First-principles data

r2SCAN predicts that the (101) face of K₅TbCu₈F₃₂ [P422] (remark: may be polar) has a specific surface energy of 0.30 J m⁻².

r2SCAN predicts that the (112̄4) face of KAuTe [P6₃/mmc] has a VBM depth below vacuum of 4.04 eV.

r2SCAN + spin-orbit coupling predicts that chalcopyrite ZnGeSb₂ [I4̄2d] (remark: The undoped crystal's own electrons and holes change the coefficient by 10 μV/K or more up to 10¹⁸ per cm³ at 300 K, up to 10¹⁹ at 600 K and up to 10²⁰ at 900 K, and the second set's often at heavier doping and lower temperature too. Those values, of which some even have their sign reversed, hang on the gap, and on giving electrons and holes the same relaxation time. r2SCAN usually makes a gap too narrow. HSE06 gives these bands a gap of 0.47 eV) has a Seebeck tensor component S_aa at 300 K without doping of -132 μV/K, a Seebeck tensor component S_aa at 600 K without doping of -110 μV/K, a Seebeck tensor component S_aa at 900 K without doping of -101 μV/K, an intrinsic Seebeck coefficient along the c axis at 300 K of -116 μV/K, an intrinsic Seebeck coefficient along the c axis at 600 K of -105 μV/K and an intrinsic Seebeck coefficient along the c axis at 900 K of -96 μV/K.

r2SCAN+rVV10 gives Rb₂CeCu₂Se₄ [C2/m] an E_hull of 0.0 meV atom⁻¹, a cohesive energy per atom of 4.06 eV atom⁻¹ and a ρ of 5.34 g/cm³.

Eliashberg theory (on r2SCAN's linear response, with PBEsol's spin-orbit correction) predicts that Ac4Ir2I [R-3m] has a r2SCAN electronic specific heat coefficient γ, including any spin-orbit correction of 13.32 mJ/(mol K²), an anisotropic Eliashberg T_c (r2SCAN, with any spin-orbit correction) of 0.0 K, a r2SCAN electron-phonon coupling constant λ including any spin-orbit correction of 0.33, an isotropic Eliashberg T_c (r2SCAN, SOC-corrected where applicable) of 0.0 K, an electron–phonon coupling constant times mean square phonon energy of 24.3 meV² and an ω_log (r2SCAN, with any SOC correction) of 7.6 meV.

r2SCAN+rVV10 with HSE06 band edges predicts that an Ag(100)/LaVO₄(011) Schottky contact (remark: this method failed a lab check: a barrier's change between two metals on one substrate) has a Schottky barrier Φ_n of 0.775 eV and a Schottky barrier Φ_p of 4.34 eV.

r2SCAN predicts that CoTeSe [P2₁3] (remark: metallic, and in good metals electrons carry most of the heat) has a Pugh ratio (K/G) of 1.48, a longitudinal sound velocity of 4.33 km/s, a v_t of 2.58 km/s, a Debye sound velocity v_D of 2.86 km/s, a Debye temperature of 317 K and a theoretical minimum κ_L of 0.73 W m-1 K-1.

MACE-MPA-0 (machine-learned potential) gives a neutral Zn-on-La antisite in Mg8LaZn4 [I4/mmm] (52-atom cell, from the pure elements) an E_f of 2.18 eV.